When interstitial F in MgGaF5 (space group C2221) (in the growth that favours it most) is calculated with r²SCAN with HSE06 band edges, the ΔHf (EF = E_VBM + Eg/2) is 1.83 eV.

We ran r²SCAN+rVV10 with HSE06 band edges on an In antisite on the Ag site in InAgTeSe (space group Cc, No. 9) (at the allowed chemical potentials that minimize its formation energy) (remark: further charges may be stable) and found that its ΔHf (EF = E_VBM + Eg/2) is 0.62 eV.

When Li on C's site in 4H-SiC (space group P63mc) (site 2a at 0 0 0.19, in the growth that favours it most) is calculated with r²SCAN with HSE06 band edges (remark: further charges may be stable), the ΔHf (EF = E_VBM + Eg/2) is 5.87 eV.

We ran r²SCAN with HSE06 band edges on a missing Mg atom in MgTi2O10P2 (space group P2_1/c, No. 14) (at the allowed chemical potentials that minimize its formation energy) and found that its ΔHf (EF = E_VBM + Eg/2) is 1.82 eV.

We ran r²SCAN with HSE06 band edges on a missing Bi atom in Bi2TeO6 (space group Cmce, No. 64) (chemical potential limit: equilibrium with host decomposition phases) (remark: further charges may be stable; By its imaginary polar vibration the perfect crystal would distort at 0 K, and these numbers are for the undistorted form) and found that its ΔHf (EF = E_VBM + Eg/2) is 3.61 eV.

When Mg on Lu's site in Lu2WO6 (space group P212121) (site 4a at 0.01 0.1 0.47, in the growth that favours it most) is calculated with r²SCAN with HSE06 band edges, the ΔHf (EF = E_VBM + Eg/2) is 0.72 eV.

When a missing C atom in Al2CS (space group P-4m2, No. 115) (at the allowed chemical potentials that minimize its formation energy) is calculated with r²SCAN with HSE06 band edges (remark: further charges may be stable), the ΔHf (EF = E_VBM + Eg/2) is 0.61 eV.

We ran r²SCAN+rVV10 with HSE06 band edges on Sr vacancy in SrCaP2 (space group P-62m) (in the growth that favours it most) and found that its ΔHf (EF = E_VBM + Eg/2) is 2.23 eV.

When La-site Zr in orthorhombic TiLa2O5 (Wyckoff position 4c at (0.14, 0.25, 0.56), growth conditions giving the defect its lowest formation energy) is calculated with r²SCAN with HSE06 band edges (remark: further charges may be stable), the ΔHf (EF = E_VBM + Eg/2) is -0.38 eV.

We ran r²SCAN with HSE06 band edges on a missing Ba atom in MgBa4Si2N6 (space group Fddd, No. 70) (16g position, fractional coordinates 0.12, 0.12, 0.47, growth environment where the defect forms most readily) (remark: further charges may be stable) and found that its ΔHf (EF = E_VBM + Eg/2) is 2.42 eV.

When Ti-site Al in TiCu2Rb2S4 (space group P4_2/mcm, No. 132) (at the allowed chemical potentials that minimize its formation energy) is calculated with r²SCAN with HSE06 band edges (remark: further charges may be stable), the ΔHf (EF = E_VBM + Eg/2) is 0.34 eV.

When S-site N in olivine-type Ca2SiS4 (Wyckoff position 4c at (0.05, 0.25, 0.72), growth conditions giving the defect its lowest formation energy) is calculated with r²SCAN with HSE06 band edges, the ΔHf (EF = E_VBM + Eg/2) is 2.23 eV.

We ran r²SCAN with HSE06 band edges on Zn-site Ni in Zn3TeS2 (space group Cc, No. 9) (Wyckoff 4a (0.04, 0.4, 0.03), at the chemical potential limit that most favors the defect) and found that its ΔHf (EF = E_VBM + Eg/2) is 0.47 eV.

When O-site N in Nb3KO8 (space group Cmcm, No. 63) (Wyckoff position 4c at (0, 0.28, 0.25), growth conditions giving the defect its lowest formation energy) is calculated with r²SCAN with HSE06 band edges, the ΔHf (EF = E_VBM + Eg/2) is 2.58 eV.

We ran r²SCAN+rVV10 with HSE06 band edges on a Se antisite on the Te site in MoWTe2Se2 (space group P-6m2, No. 187) (at the allowed chemical potentials that minimize its formation energy) (remark: Its formation energy is below zero at every Fermi level, so either the crystal takes up this defect in bulk, or a competing phase that would limit it isn't listed) and found that its ΔHf (EF = E_VBM + Eg/2) is -0.12 eV.

When Zn vacancy in ZnIn2TeSe3 (space group P1) (in the growth that favours it most) is calculated with r²SCAN+rVV10 with HSE06 band edges, the ΔHf (EF = E_VBM + Eg/2) is 1.33 eV.